DFT results

crystal & space group & theory & magnetisation [T] & spin polarisation at Fermi level [%] \\
\hline
Eu6CrSi2S14 & P3, #143 & r2SCAN & 0.91 & 100 \\